Crystal & Symmetry & System & Method & Remark & Result \\
\hline
trigonal Bi2 Ra1 Sr2 & P$\bar{3}$m1 & - & HSE06 & - & theoretical minimum direct band gap 1.29 eV; theoretical band gap including spin-orbit coupling 0.92 eV; theoretical minimum direct band gap with spin-orbit coupling 0.92 eV \\
orthorhombic As1 S1 Y1 & Pnma & holes & r2SCAN+SOC & The undoped crystal's own electrons and holes change the coefficient by 10 μV/K or more up to 10¹⁹ per cm³ at 300 K, up to 10¹⁹ at 600 K and up to 10²⁰ at 900 K, and the second set's often at heavier doping and lower temperature too. Those values, of which some even have their sign reversed, hang on the gap, and on giving electrons and holes the same relaxation time. r2SCAN usually makes a gap too narrow & max. power factor/τ (T = 600 K) 61 ×10¹⁰ W/(m K² s); max. power factor/τ (T = 900 K) 85 ×10¹⁰ W/(m K² s) \\
monoclinic Cu2 P7 & C2/m & point defect $\mathrm{As_{P}}$, 8j site at (0.12, 0.34, 0.17), most favorable growth conditions for the defect & r2SCAN with HSE06 band edges & - & defect formation energy E^f for a mid-gap Fermi level -0.02 eV \\
tetragonal Ni4 Sb4 Ti3 (110) & I$\bar{4}$2m & Ni-terminated, with Ti$_{2}$Sb$_{2}$ beneath, from the bulk band edges & HSE06 & - & surface electron affinity 3.8 eV \\
cubic Ba1 K1 P1 & F$\bar{4}$3m & - & PBEsol+D3(BJ) & - & theoretical min. direct gap 1.242 eV \\
monoclinic sodium nickel dioxide & - & - & r2SCAN+U & - & net magnetic moment μ 0.0 μB/atom \\
monoclinic Bi1 Ga1 O5 Sr1 & C2/c & holes & HSE06+SOC & - & S at carrier concentration 1e+18 cm⁻³ and T = 900 K 801 μV/K; S at carrier concentration 1e+19 cm⁻³ and T = 900 K 603 μV/K; S at carrier concentration 1e+20 cm⁻³ and T = 900 K 405 μV/K; S at carrier concentration 1e+21 cm⁻³ and T = 900 K 211 μV/K \\
NiPdSe4 & P2/m & - & r2SCAN+rVV10 & - & ρλ product along the least favorable axis 17.3 ×10⁻¹⁶ Ω m² \\
cubic H6 Na2 Sn1 & Fm$\bar{3}$m & - & PET-OMat-S (machine-learned potential) & - & average volume per atom 13 Å³ per atom \\
orthorhombic sodium aluminum tetrafluoride & Cmcm & - & r2SCAN & - & magnitude of the Al quadrupole coupling constant 3.39 MHz; highest Al NQR frequency 1.01 MHz \\
tetragonal F7 Ni2 Rb1 Tl2 & I4/mmm & - & HSE06 & - & theoretical electronic band gap 5.0 eV \\
rhombohedral Cl6 In2 La1 Rb1 & R3 & (10$\bar{1}$0) plane strained biaxially by +1.6% & PBEsol & - & average volume per atom 35 Å³ per atom \\
triclinic C$_{7}$H$_{14}$ClNO$_{6}$ & P$\bar{1}$ & - & r2SCAN+rVV10 & - & mean C Bader volume 7.1 Å3; mean H Bader volume 4.7 Å3; mean O Bader volume 16.2 Å3; mean N Bader volume 9.0 Å3; mean Cl Bader volume 33.7 Å3 \\
rhombohedral Ba2 C6 Ca1 N6 O6 & R$\bar{3}$ & - & r2SCAN & - & K/G 2.38; v$_{l}$ 5.05 km s⁻¹; shear-wave speed c$_{s}$ 2.62 km s⁻¹; average elastic wave velocity v$_{m}$ 2.93 km s⁻¹; Debye temperature 377 K; lower limit of lattice thermal conductivity 1.1 W m-1 K-1 \\
trigonal Al2 Cr1 Ru3 & P$\bar{3}$m1 & double counting: fixed, bands: r2scan, kelvin: 600 & r2SCAN+DMFT at 600 K with a fixed double counting & - & relative DMFT spectral weight of the magnetic ions at the poorer gap edge (taken as 0 for no gap or a gap set by a wide band) 0.00 % \\
TiNi2Pt2 & C2/m & - & r2SCAN & - & enthalpy of formation -0.5 eV/atom \\
tetragonal ordered AgGa$_{0.5}$Al$_{0.5}$Te$_{2}$ & I$\bar{4}$ & - & r2SCAN+rVV10 & - & electron effective mass 0.13 m0 \\
VNi7 & Fm-3m & - & PET-OMat-S (machine-learned potential) & - & G$_{H}$ 92.10 GPa; polycrystalline Young's modulus (Hill) 239.8 GPa; c$_{11}$ 275.6 GPa; c$_{12}$ 164.8 GPa; c$_{44}$ 129.4 GPa; VRH Poisson's ratio 0.302 \\
amorphous Hf$_{0.75}$Ti$_{0.16}$Sr$_{0.09}$O$_{1.91}$ & - & - & r2SCAN+rVV10 & a learned potential made the glass & dielectric constant (electronic part) 4.36; relative permittivity ε$_{r}$ (static) 19.2 \\
cubic Bi4 Ca12 N3 P1 & Im$\bar{3}$m & - & r2SCAN+rVV10 & - & C$_{11}$ 124 GPa; C$_{12}$ 20.2 GPa; C$_{44}$ 41.9 GPa \\
La2Fe2In & Immm & - & r2SCAN & - & plasma frequency 1.76 eV; square root of the mean-square Fermi velocity 1.94 ×10⁵ m/s; ρλ 33.1 ×10⁻¹⁶ Ω m²; min. plasma freq. 1.55 eV; ħω_p (max) 1.88 eV; ρλ along the most favorable axis 29.4 ×10⁻¹⁶ Ω m² \\
rhombohedral Ir1 Nb3 O12 Rb2 & R$\bar{3}$m & - & r2SCAN & - & Curie point temperature 80 K; T$_{ord}$ (mean field) 111 K; Curie–Weiss temperature 111 K; spin-wave bandwidth 58 meV \\
ZnF2 & Cmce & - & r2SCAN+rVV10 & - & m$_{h}$* (∥ a) 2.5 m0; b-axis hole mass m$_{h}$,b 4.8 m0; m*$_{h}$,∥c 15 m0 \\
trigonal Cd1 Ce1 Cl6 K1 & P$\bar{3}$1c & - & r2SCAN+U & - & mean Bader charge on potassium atoms 0.89 e; mean Bader charge on cerium atoms 2.11 e; mean Bader charge on cadmium atoms 1.24 e; mean Bader charge on chlorine atoms -0.71 e \\